First-principles data

Ba1 Cr1 Mn1 O6 (P2₁/c, No. 14) was studied in r2SCAN+U, where its conventional cell volume equals 1083 Å³ and its number of formula units Z equals 8. MnO (R-3m) was studied in DFT-PBE, where its conventional cell volume (hexagonal axes) equals 65.28 Å³ and its number of formula units Z equals 3. Li1 Pd7 (Fm3̄m, No. 225) was studied in DFT-r2SCAN, where its conventional cell volume equals 466.6 Å³, its number of atoms in the cell equals 32 and its volume per atom equals 14.58 Å³. Cu6 Ni1 Pt1 (C2/m, No. 12) was studied in MACE-MPA-0 (machine-learned potential), where its conventional cell volume (16 atoms) equals 197.6 Å³. Ge1 Si3 Ti4 Zr4 (I4mm, No. 107) was studied in PET-OMAD-S (machine-learned potential), where its conventional cell volume equals 415.8 Å³ and its number of formula units Z equals 2. Within r2SCAN+rVV10, As1 B2 N1 (P6̄m2, No. 187) is found to have a conventional cell volume of 58.21 Å³ and a number of atoms in the cell of 4. lanthanum lutetium oxide (P6₃/mmc, No. 194) was studied in DFT-PBEsol, where its conventional cell volume equals 158.3 Å³, its number of formula units Z equals 2 and its volume per atom equals 15.83 Å³. Within DFT-r2SCAN, Al1 Ga3 In1 (C2/m, No. 12) is found to have a conventional cell volume (20 atoms) of 403.8 Å³.